Calculations on pyrite-type rhodium diselenide with vdW-DF-cx yield a unit cell volume (12 atoms) of 218.2 Å³.

With LDA, we obtain for zirconium diselenide (ZrSe2) in P-3m1 a conventional cell volume of 71.22 Å³ and a number of atoms in the cell of 3.

Calculations on ReCrB2 in Amm2 with HSE06 yield a volume of the conventional unit cell (8 atoms) of 71.95 Å³.

With MACE-MPA-0 (machine-learned potential), we obtain for TaNb7N8 in Fmm2 a cell volume (64 atoms) of 698.9 Å³ and a volume per atom of 10.92 Å³.

With HSE06, we obtain for vanadium disilicide (VSi2) in Cmcm a unit-cell volume (12 atoms) of 153.5 Å³.

Calculations on Cs2NaTaTe3Se in Cm with PBEsol yield a conventional cell volume of 619.0 Å³, a number of atoms in the cell of 16 and a volume per atom of 38.69 Å³.

With r2SCAN+rVV10, we obtain for C12H8N4O in Fdd2 a unit cell volume (200 atoms) of 2078 Å³.

With PET-OMat-S (machine-learned potential), we obtain for Ca6ZrS8 in Fm-3m a cell volume (60 atoms) of 1463 Å³.

With PET-OMAD-S (machine-learned potential), we obtain for RhPt4 in R-3m a cell volume (hexagonal axes) of 220.5 Å³ and a number of formula units Z of 3.

Calculations on MgBi2O6 in C2/m with PBEsol yield a unit-cell volume of 255.2 Å³ and a number of atoms in the cell of 18.

Calculations on BaCuCoAs2 in F222 with SevenNet-l3i5 (machine-learned potential) yield a volume of the unit cell (Z = 4) of 412.3 Å³ and a volume per atom of 20.61 Å³.

Calculations on half-Heusler TiRhSb with r2SCAN yield a volume of the unit cell of 227.5 Å³ and a number of formula units Z of 4.

With r2SCAN, we obtain for Pa2AmO6 in P-3m1 a volume of the conventional unit cell (9 atoms) of 122.9 Å³.

Calculations on Rb6AgF8 in P-1 with r2SCAN yield a unit cell volume (15 atoms) of 307.5 Å³.

With MACE-MPA-0 (machine-learned potential), we obtain for Pb4SSe3 in Pmmm a cell volume of 236.1 Å³ and a number of formula units Z of 1.

With PET-OMat-S (machine-learned potential), we obtain for ZrRhPdAg in Pmmm a cell volume V of 66.39 Å³, a number of atoms in the cell of 4 and a volume per atom of 16.60 Å³.

Calculations on Ge2SbTe3Cl in R3m with r2SCAN+rVV10 yield a volume of the conventional unit cell (hexagonal axes) of 596.2 Å³ and a number of atoms in the cell of 21.

Calculations on Zr3AuN in Pm-3m with r2SCAN yield a cell volume (Z = 1) of 87.86 Å³ and a volume per atom of 17.57 Å³.

With MACE-MPA-0 (machine-learned potential), we obtain for C40 tungsten disilicide a unit-cell volume of 120.6 Å³ and a number of formula units Z of 3.

Calculations on BiCrO4 in P2/c with r2SCAN+U+rVV10 yield a unit cell volume of 346.1 Å³ and a number of atoms in the cell of 24.

With r2SCAN, we obtain for ScMg16Al12 in I-43m a cell volume of 1134 Å³ and a number of formula units Z of 2.

With MACE-MPA-0 (machine-learned potential), we obtain for TiMoN2 in P-3m1 a conventional cell volume of 158.0 Å³ and a number of atoms in the cell of 16.

With r2SCAN, we obtain for MgIn2TiO6 in P4/mmm a volume of the unit cell (Z = 1) of 113.7 Å³ and a volume per atom of 11.37 Å³.

Calculations on Cd8Be3O11 in Cc with r2SCAN yield a unit cell volume (Z = 4) of 1130 Å³.